Calculated properties

We ran r²SCAN on Y₄GeAs₂ in I4̄2d and found that its calculated E_g is 0.00 eV. We ran HSE06 on Sr7EuIr2O12 in R32 and found that its calculated E_g is 0.00 eV. When SnCdLiNaS₄ in Pc is calculated with HSE06, the calculated E_g is 3.26 eV. When SnPdCuS₄ in Imma is calculated with HSE06, the calculated E_g is 0.00 eV.